r2SCAN shifted to the HSE06 gap predicts that KInCl₂F₂ [P4/mmm, #123] has an ordinary refractive index at 589 nm of 1.55 and an index of refraction for c-polarized light (589 nm) of 1.66.

r2SCAN+rVV10 shifted to the HSE06 gap predicts that C5H5CoN2S2 [P21/c] has a n(589 nm) at 21° from the a axis of 1.98, a nb(589 nm) of 2.00 and a n (λ = 589 nm, E at 36° to c) of 2.58.